Simulation summary

Q: What does r2SCAN meta-GGA give for intermetallic Ca3Ag8Sn (R3m)?
A: The convex hull distance ΔE_hull is 66 meV atom⁻¹, the cohesive energy is 2.94 eV/atom, the DOS at EF is 0.30 per eV per atom, the bare Sommerfeld coefficient is 8.5 mJ/(mol K²), the density is 7.15 g/cm3 and the formation enthalpy with spin-orbit coupling is -0.240 eV/atom.

Task: estimate the r2SCAN meta-GGA result for intermetallic SrRh2Ga2 (Fddd).
Answer: convex hull distance ΔE_hull 0.0 meV atom⁻¹, cohesive energy 4.44 eV/atom, DOS at EF 0.017 per eV per atom, bare Sommerfeld coefficient 0.20 mJ/(mol K²) and density 7.06 g/cm3

Task: estimate the r2SCAN meta-GGA result for intermetallic Ag5ZnGa2 (Pbam).
Answer: convex hull distance ΔE_hull 51 meV atom⁻¹, cohesive energy 2.67 eV/atom, DOS at EF 0.28 per eV per atom, bare Sommerfeld coefficient 5.20 mJ/(mol K²) and density 9.33 g/cm3

Task: estimate the r2SCAN meta-GGA result for intermetallic Y5Ni2Pt (I4/mcm).
Answer: convex hull distance ΔE_hull 34 meV atom⁻¹, cohesive energy 4.98 eV/atom, DOS at EF 1.00 per eV per atom, bare Sommerfeld coefficient 18.96 mJ/(mol K²), density 6.79 g/cm3 and formation enthalpy with spin-orbit coupling -0.532 eV/atom

Q: What does r2SCAN+rVV10 give for Cu3ScTe4 (copper scandium telluride) (P-43m)?
A: The convex hull distance ΔE_hull is 116 meV atom⁻¹, the cohesive energy is 3.71 eV/atom, the DOS at EF is 0.89 per eV per atom, the bare Sommerfeld coefficient is 16.88 mJ/(mol K²), the density is 6.13 g/cm3 and the formation enthalpy with spin-orbit coupling is -0.386 eV/atom.

Task: estimate the r2SCAN+rVV10 result for PdSn4S3 (Pm).
Answer: convex hull distance ΔE_hull 87 meV atom⁻¹, cohesive energy 3.88 eV/atom, DOS at EF 0.16 per eV per atom, bare Sommerfeld coefficient 2.96 mJ/(mol K²), density 6.16 g/cm3 and formation enthalpy with spin-orbit coupling -0.428 eV/atom

Task: estimate the r2SCAN meta-GGA result for intermetallic Ti2Pd4Au3 (C2/m).
Answer: convex hull distance ΔE_hull 0.0 meV atom⁻¹, cohesive energy 4.52 eV/atom, DOS at EF 0.53 per eV per atom, bare Sommerfeld coefficient 11.25 mJ/(mol K²), density 13.1 g/cm3 and formation enthalpy with spin-orbit coupling -0.536 eV/atom

Task: estimate the r2SCAN meta-GGA result for Hf2ZrMn9 (R-3m).
Answer: convex hull distance ΔE_hull 52 meV atom⁻¹, cohesive energy 4.04 eV/atom, DOS at EF 0.64 per eV per atom, bare Sommerfeld coefficient 18.2 mJ/(mol K²), density 8.34 g/cm3 and formation enthalpy with spin-orbit coupling -0.088 eV/atom